Simulation summary

cobalt aluminum germanide (Co5Al4Ge) (#123), (001) surface, terminated by half a plane of Ge, with Co beneath | r²SCAN | average surface stress (f_xx + f_yy)/2 (positive in tension) 5.0 N/m